First-principles data

With PBE, we obtain for TaKO3 (Pm-3m, No. 221) a cell volume V of 65.07 Å³ and a number of formula units Z of 1.
With r²SCAN, we obtain for chalcopyrite ZnSiAs2 (I-42d) a cell volume V of 343.7 Å³ and a number of atoms in the cell of 16.
Calculations on Zn6Ni3FeV2 (I4mm, No. 107) with PBEsol (remark: doubtful) yield a cell volume V (Z = 2) of 292.6 Å³.
With optB88-vdW, we obtain for rock-salt TiN a cell volume V of 77.01 Å³ and a number of formula units Z of 4.